Simulation summary

Compound & Space group & Method & Remark & Result \\
\hline
Sr2IrO5 & Pnma, No. 62 & DFT-r2SCAN & - & bandgap pressure coefficient α_P -9.4 meV/GPa; computed V(dE_g/dV) 0.92 eV; computed derivative of the smallest direct gap with respect to ln V 1.28 eV; logarithmic derivative of the magnetic moment with respect to volume 0.10; B 98.3 GPa \\
SrLa2O4 & Fd-3m, No. 227 & DFT-r2SCAN & - & bandgap pressure coefficient α_P 45.2 meV/GPa; computed V(dE_g/dV) -4.28 eV; computed derivative of the smallest direct gap with respect to ln V -4.28 eV; B 94.7 GPa \\
Ruddlesden–Popper Li2SrTa2O7 & I4/mmm, No. 139 & DFT-r2SCAN & - & bandgap pressure coefficient α_P 5.6 meV/GPa; computed V(dE_g/dV) -0.54 eV; computed derivative of the smallest direct gap with respect to ln V 0.58 eV; B 96.2 GPa \\
C5H3ClCuN2O2 & Pbcm, No. 57 & r2SCAN+rVV10 & - & bandgap pressure coefficient α_P -51.4 meV/GPa; computed V(dE_g/dV) 1.17 eV; computed derivative of the smallest direct gap with respect to ln V 0.78 eV; logarithmic derivative of the magnetic moment with respect to volume 0.10; B 22.7 GPa \\
Nd5O4(TeO3)2Cl3 & C2/m & DFT-r2SCAN & 4f levels left out & bandgap pressure coefficient α_P -60.1 meV/GPa; computed V(dE_g/dV) 3.07 eV; B 51.1 GPa \\
BaTeS2 & Imm2, No. 44 & r2SCAN+rVV10 & - & bandgap pressure coefficient α_P -34.5 meV/GPa; computed V(dE_g/dV) 0.85 eV; computed derivative of the smallest direct gap with respect to ln V 0.25 eV; B 24.5 GPa \\
LiZnAlF6 & P-31c, No. 163 & DFT-r2SCAN & - & bandgap pressure coefficient α_P 43.5 meV/GPa; computed V(dE_g/dV) -2.37 eV; computed derivative of the smallest direct gap with respect to ln V -2.37 eV; B 54.4 GPa \\
C14H8Cl2 & P-1, No. 2 & r2SCAN+rVV10 & - & bandgap pressure coefficient α_P -107 meV/GPa; computed V(dE_g/dV) 1.38 eV; computed derivative of the smallest direct gap with respect to ln V 1.22 eV; B 12.9 GPa \\
CuTiPSe5 & P-1, No. 2 & r2SCAN+rVV10 & - & bandgap pressure coefficient α_P -25.2 meV/GPa; computed V(dE_g/dV) 0.52 eV; computed derivative of the smallest direct gap with respect to ln V 0.33 eV; B 20.7 GPa \\
Ag2AlAsSe4 & I-4, No. 82 & r2SCAN+rVV10 & - & bandgap pressure coefficient α_P -56.4 meV/GPa; computed V(dE_g/dV) 3.14 eV; computed derivative of the smallest direct gap with respect to ln V 2.10 eV; B 55.7 GPa \\
Ba6Bi2Al12O27 & R3, No. 146 & DFT-r2SCAN & - & bandgap pressure coefficient α_P 20.8 meV/GPa; computed V(dE_g/dV) -1.83 eV; computed derivative of the smallest direct gap with respect to ln V -1.78 eV; B 87.9 GPa \\
C26H40P2 & P-1, No. 2 & r2SCAN+rVV10 & - & bandgap pressure coefficient α_P -53.3 meV/GPa; computed V(dE_g/dV) 0.57 eV; computed derivative of the smallest direct gap with respect to ln V 0.55 eV; B 10.7 GPa \\
Cs3Co(NO2)6 (caesium cobaltinitrite) & Fm-3, No. 202 & r2SCAN+U & - & bandgap pressure coefficient α_P -57.8 meV/GPa; computed V(dE_g/dV) 1.18 eV; computed derivative of the smallest direct gap with respect to ln V 1.17 eV; B 20.4 GPa \\
Cs2NaGaF6 & R-3m, No. 166 & DFT-r2SCAN & - & bandgap pressure coefficient α_P 137 meV/GPa; computed V(dE_g/dV) -5.45 eV; computed derivative of the smallest direct gap with respect to ln V -5.83 eV; B 39.8 GPa \\
CrNbMoO6 & C2/c, No. 15 & r2SCAN+U & - & bandgap pressure coefficient α_P -5.1 meV/GPa; computed V(dE_g/dV) 1.14 eV; computed derivative of the smallest direct gap with respect to ln V 0.55 eV; logarithmic derivative of the magnetic moment with respect to volume 0.23; B 222 GPa \\
Sr2LaAgSe4 & P2/m & r2SCAN+rVV10 & - & bandgap pressure coefficient α_P -58.8 meV/GPa; computed V(dE_g/dV) 3.09 eV; computed derivative of the smallest direct gap with respect to ln V 2.37 eV; B 52.5 GPa \\